First-principles data

compound & space group & theory & DOS at EF [per eV per atom] \\
\hline
orthorhombic ScY3Si2 & Immm, orthorhombic & DFT-r2SCAN & 0.59 \\
rhombohedral Ir2RhLa & R-3m, rhombohedral & DFT-r2SCAN & 0.93 \\
CaBiO3 & R-3 & DFT-r2SCAN & 0.14 \\
monoclinic Au2MgGe & P21/m, monoclinic & DFT-r2SCAN & 0.30 \\
monoclinic Al9Ir3Y2 & C2/c, monoclinic & DFT-r2SCAN & 0.30 \\
Heusler Ni2LiGe & - & DFT-r2SCAN & 0.59 \\
Ca4Au2Ge & R-3m & DFT-r2SCAN & 0.30 \\
rhombohedral Y8AsTe4S3 & R-3m, rhombohedral & r2SCAN+rVV10 & 0.27 \\
orthorhombic Ru5Hf2B4 & Pbam, orthorhombic & DFT-r2SCAN & 0.41 \\
monoclinic Al4Cu2Zr3 & C2/m, monoclinic & DFT-r2SCAN & 0.45 \\
rhombohedral Pd12CoFe6 & R-3, rhombohedral & DFT-r2SCAN & 0.63 \\
tetragonal Fe2MnTi & P4/mmm, tetragonal & DFT-r2SCAN & 0.92 \\
hexagonal Ag5La & P6/mmm, hexagonal & DFT-r2SCAN & 0.45 \\
orthorhombic Sn3Ga3Nb10 & Fmm2, orthorhombic & DFT-r2SCAN & 0.65 \\
tetragonal Zn4Au3MgBa2 & P-4m2, tetragonal & DFT-r2SCAN & 0.45 \\
monoclinic Ru5CoTa6 & C2/m, monoclinic & DFT-r2SCAN & 0.54 \\
Zr2FeIr3 & R-3m & DFT-r2SCAN & 0.71 \\
tetragonal PdRh2Y4 & I-42d, tetragonal & DFT-r2SCAN & 0.32 \\
tetragonal SnCo5Sc2B2 & P4/mbm, tetragonal & DFT-r2SCAN & 0.27 \\
orthorhombic InCo3La3 & Cmcm, orthorhombic & DFT-r2SCAN & 0.73 \\
La3Ni2Ru2P4 & P-3m1 & DFT-r2SCAN & 0.65 \\
CaRhPdAl5 & Imm2 & DFT-r2SCAN & 0.43 \\
trigonal TcLu2Ba3O9 & P-3m1, trigonal & DFT-r2SCAN & 0.14 \\
hexagonal HfSc & P-6m2, hexagonal & DFT-r2SCAN & 1.12 \\